{"compound": "Y2Ni12Sb7", "space_group": "P-6", "method": "r2SCAN", "net moment per formula unit [μB]": 0.00}
{"compound": "CoAg2AuIn2", "space_group": "P3m1", "method": "LDA", "remark": "another spin order may be lower", "magnetic moment [μB per formula unit]": 1.13}
{"compound": "Zr2NbAu", "space_group": "P42/mmc", "method": "r2SCAN", "net magnetic moment [μB/formula unit]": 0.00}
{"compound": "Sr3Ag9S8", "space_group": "Pc", "method": "r2SCAN", "total spin moment [μB/formula unit]": 0.00}
{"compound": "RhSn", "space_group": "P-62m", "method": "PBEsol", "magnetic moment [μB per formula unit]": 0.00}
{"compound": "BiCrO3", "space_group": "R32", "method": "PBEsol", "remark": "another spin order may be lower", "magnetic moment per formula unit [μB]": 3.0}
{"compound": "WIrCoCu", "space_group": "F-43m", "method": "r2SCAN-L", "remark": "another spin order may be lower", "magnetic moment [μB per formula unit]": 1.11}
{"compound": "MnFe4Pt3Pd4", "space_group": "Pmmm", "method": "r2SCAN", "remark": "not the ground state", "net magnetic moment [μB/formula unit]": 19.31}
{"compound": "B1 CdSe", "method": "HSE06+D3", "total spin moment [μB per formula unit]": 0.00}
{"compound": "Rb2CuAuCl6", "space_group": "I4/mmm", "method": "r2SCAN+rVV10", "total magnetic moment per formula unit [μB]": 0.00}
{"compound": "LiSmSe2", "space_group": "R-3m", "method": "PBEsol", "remark": "other calculations of this phase find no net moment", "total magnetic moment per formula unit [Bohr magnetons]": 5.0}
{"compound": "VHf2NbO8", "space_group": "I-4", "method": "AM05", "remark": "another spin order may be lower", "total spin moment per formula unit [μB]": 2.00}
{"compound": "GdMnO3", "space_group": "Pnma", "method": "BLYP", "remark": "in its own antiferromagnetic order", "net moment per formula unit [μB]": 0.00}
{"compound": "ZnCoF6", "space_group": "Fm-3m", "method": "r2SCAN", "net magnetic moment [μB/formula unit]": 0.00}
{"compound": "WCo4Ir4", "space_group": "Cm", "method": "r2SCAN", "remark": "another spin order may be lower", "magnetic moment [μB per formula unit]": 7.82}
{"compound": "Y3Ta3OsIr4PtSb6", "space_group": "Pmm2", "method": "r2SCAN", "magnetic moment [μB per formula unit]": 0.00}
{"compound": "Na2PbBr4", "space_group": "Cmmm", "method": "HSEsol", "total magnetic moment per formula unit [μB]": 0.00}
{"compound": "TlF-I", "space_group": "P4/nmm", "method": "optB86b-vdW", "total spin moment per formula unit [μB]": 0.00}
{"compound": "HfTiFe4", "space_group": "P-3m1", "method": "r2SCAN", "remark": "doubtful: two programs disagree under PBEsol", "total magnetic moment [μB per formula unit]": 7.11}
{"compound": "Sc6Al2O", "space_group": "Fm-3m", "method": "r2SCAN", "remark": "the magnetic order is undecided", "total magnetic moment [μB/formula unit]": 0.00}
{"compound": "NbIn7S2", "space_group": "P-6m2", "method": "r2SCAN", "magnetic moment per formula unit [μB]": 0.00}
{"compound": "LiCa2Mg12Ni4AlO20", "space_group": "P-1", "method": "r2SCAN+U+rVV10", "total magnetic moment per formula unit [μB]": 0.00}
{"compound": "AuSbAs", "space_group": "P213", "method": "r2SCAN+rVV10", "total spin moment [μB/formula unit]": 0.00}
{"compound": "Ag3Ni2Cl10", "space_group": "C2/m", "method": "r2SCAN+U+rVV10", "total spin moment [μB per formula unit]": 0.00}